Simulation summary

formula & symmetry & method & result \\
\hline
C$_{7}$H$_{5}$IO$_{2}$ & P2$_{1}$ & rVV10 & volume of the conventional unit cell 350.4 Å³; number of formula units Z 2 \\
CsZr2Se6 & Immm & PBEsol & cell volume (18 atoms) 467.5 Å³; volume per atom 25.97 Å³ \\
Cr3Si-type HgZr$_{3}$ & - & LDA & volume of the conventional unit cell 163.2 Å³; number of atoms in the cell 8; volume per atom 20.40 Å³ \\
W2IrRh & I4/mmm & PBEsol & unit cell volume (Z = 2) 116.6 Å³; volume per atom 14.58 Å³ \\
Tl$_{5}$Br$_{4}$I & C2/m & PBEsol & unit-cell volume 724.8 Å³; number of atoms in the cell 20 \\
SnCdCs$_{2}$Cl$_{6}$ & Fm$\bar{3}$m & WC & volume of the conventional unit cell (40 atoms) 1250 Å³ \\
In$_{3}$Yb & Pm$\bar{3}$m & vdW-DF3-opt2 & unit cell volume 97.48 Å³; number of atoms in the cell 4 \\
Ta7GeTe2 & Pmma & PBE & cell volume 412.2 Å³; number of formula units Z 2 \\
Rb2MgI3Cl & Immm & r2SCAN & unit-cell volume 544.9 Å³; number of atoms in the cell 14 \\
ZrSe$_{2}$ & Fm$\bar{3}$m & PBEsol & cell volume 275.6 Å³; number of formula units Z 4 \\
Ga$_{3}$Pd$_{4}$Ge & R3 & r2SCAN & unit-cell volume (hexagonal axes) 358.5 Å³; number of atoms in the cell 24; volume per atom 14.94 Å³ \\
Tc$_{3}$Cr$_{3}$La$_{5}$O$_{18}$ & P1 & r²SCAN+U & volume of the unit cell 359.6 Å³; number of formula units Z 1; volume per atom 12.40 Å³ \\
HgO & C2 & MACE-MPA-0+D3(BJ) (machine-learned potential) & cell volume V (12 atoms) 202.1 Å³; volume per atom 16.84 Å³ \\
karrooite (Ti$_{2}$MgO$_{5}$) & Cmcm & optB86b-vdW & unit cell volume 365.8 Å³; number of formula units Z 4 \\
RbNaAuAs & Ama2 & PET-OMAD-S (machine-learned potential) & cell volume V (16 atoms) 441.8 Å³ \\
osbornite (TiN) & - & revTPSS & unit cell volume 76.27 Å³; number of atoms in the cell 8; volume per atom 9.534 Å³ \\